Calculated properties

Within MACE-MPA-0 (machine-learned potential), intermetallic TaNiAl (Cmmm) (remark: doubtful: it relaxed to a cell whose proportions differ from the given one's by over 8%) is found to have a cell volume V of 173.7 Å³ and a number of formula units Z of 4.
β1-NiZn (P4/mmm) was studied in GGA-PBEsol, where its cell volume V (Z = 1) equals 22.97 Å³ and its volume per atom equals 11.48 Å³.
Cu2AlGaS4 (copper aluminum gallium sulfide) (C2) was studied in PET-OMAD-S (machine-learned potential), where its cell volume V (16 atoms) equals 290.4 Å³.
V2TiZr2N5 (R3m) was studied in GGA-PBEsol, where its cell volume V (hexagonal axes, 30 atoms) equals 297.8 Å³.
ZnNbF6 (zinc niobium fluoride) (P42nm) was studied in r2SCAN meta-GGA, where its cell volume V (16 atoms) equals 221.8 Å³.
C2 Hf3 N2 Ti1 (P4mm) was studied in HSE06 hybrid DFT, where its cell volume V (8 atoms) equals 92.37 Å³.
Within optB86b-vdW, Y2CH2 (P-3m1) is found to have a cell volume V (Z = 1) of 68.85 Å³.
Within PET-OMAD-S (machine-learned potential), intermetallic SrMg2PtGa (I4mm) is found to have a cell volume V (Z = 2) of 224.7 Å³ and a volume per atom of 22.47 Å³.
S1 Se7 Sn3 Ta1 (P3m1) was studied in SCAN+rVV10, where its cell volume V (12 atoms) equals 298.6 Å³.
Au2AgSb (gold silver antimonide) (Pmc21) was studied in r2SCAN meta-GGA, where its cell volume V (8 atoms) equals 160.1 Å³ and its volume per atom equals 20.01 Å³.
Within r2SCAN meta-GGA, anti-CdI2-type Ti2O is found to have a cell volume V of 36.50 Å³ and a number of formula units Z of 1.
Within r2SCAN meta-GGA, Ba3 Ge1 Te1 (Pnma) is found to have a cell volume V of 835.2 Å³ and a number of atoms in the cell of 20.
Cs2 Ga2 O7 Sb2 (P-3m1) was studied in r2SCAN meta-GGA, where its cell volume V equals 267.5 Å³, its number of formula units Z equals 1 and its volume per atom equals 20.58 Å³.
LaCrSi2 (lanthanum chromium silicide) (Cmcm) was studied in r2SCAN meta-GGA (remark: not the ground state), where its cell volume V equals 315.2 Å³ and its number of atoms in the cell equals 16.
La3OsSi2 (lanthanum osmium silicide) (Pnma) was studied in r2SCAN meta-GGA, where its cell volume V (24 atoms) equals 624.0 Å³ and its volume per atom equals 26.00 Å³.
Within GGA-PBEsol, intermetallic Ta5Rh4Pt (P4/mmm) is found to have a cell volume V (10 atoms) of 154.8 Å³.